Calculated properties

r²SCAN+D3(BJ) predicts that F1 Mg1 O1 (C2/m) has a minimum optical phonon frequency ω_min at the Γ point (imaginary modes negative) of 200.3 cm^-1, a one-third of the trace of the high-frequency dielectric tensor of 2.437 and a directionally averaged long-wavelength refractive index of 1.561.
DFT-r2SCAN predicts that Au1 Mg2 Sr1 Zn1 (I4mm) has a ρλ product along the least favorable axis of 13.5 ×10⁻¹⁶ Ω m².